BaPdPtSb2 (space group I4/mmm); r2SCAN meta-GGA; phonon energy ħω below which 50% of the resistivity ρ(77 K) arises 8.9 meV
NpCs4F10 (space group I4/m, No. 87), recoil-free γ-ray resonance absorption by neptunium-237; r2SCAN meta-GGA; isomer shift at Np nuclei (NpAl2 standard) -57 mm/s